First-principles data

According to r2SCAN meta-GGA, Li2TaNbO6 (space group P1) has a Nb–neighbour distance averaged over the 6 closest atoms of 1.996 Å.